Simulation summary

Calculations on Au3Ag3In2 (Pmmm) with HISS yield a cell volume V (Z = 1) of 147.5 Å³ and a volume per atom of 18.43 Å³.
With SevenNet-0 (machine-learned potential), we obtain for Eu3ScPt4 (P4/mmm) a cell volume V (Z = 1) of 177.1 Å³ and a volume per atom of 22.14 Å³.
With optB88-vdW, we obtain for Pd3Au (Cmmm) a cell volume V (Z = 2) of 128.5 Å³.
Calculations on TaNbS5 (P2/m) with LDA yield a cell volume V of 327.3 Å³ and a number of atoms in the cell of 14.
Calculations on Li2Al (Cmcm) with PBEsol yield a cell volume V (Z = 4) of 193.8 Å³.
With HSE06+D3, we obtain for Hf3ZrS8 (R-3m) a cell volume V (hexagonal axes) of 840.4 Å³, a number of formula units Z of 3 and a volume per atom of 23.34 Å³.
Calculations on W2CuAl5 (P4/mmm) with PBE yield a cell volume V (8 atoms) of 118.0 Å³ and a volume per atom of 14.75 Å³.
With MACE-MPA-0 (machine-learned potential), we obtain for Al8P5BiAs2 (Pm) a cell volume V (16 atoms) of 359.0 Å³.